Nb2CS2 in R-3m | r2SCAN+rVV10 | rate of change of the top mode's frequency with pressure 5.4 cm-1/GPa | mode Grüneisen parameter γ of the highest optical phonon 0.51 | minimum Grüneisen coefficient of vibrational modes with wavenumbers of at least 50 cm-1 0.28 | modulus of volume elasticity 53 GPa
tetragonal Y2NiSb4 in P-4m2, no. 115 | r2SCAN+rVV10 | unscreened free-carrier plasma energy ħω_p 4.00 eV | lowest bare plasma energy over all polarisations 1.63 eV | ħω of the lowest plasmon 15.37 eV | quasi-static Q_LSPR (−ε1/ε2) at 633 nm 0.41 | percentage of solar radiation absorbed by an opaque slab 41 % | visible light transmittance of a 10 nm film 45 %
orthorhombic AgAu4Al in Cmmm, no. 65 | DFT (r2SCAN) | E_form -0.17 eV per atom
triclinic Cu3Nb2O8 in P-1, no. 2 | r2SCAN+U | magnetic moment 0.00 Bohr magnetons per atom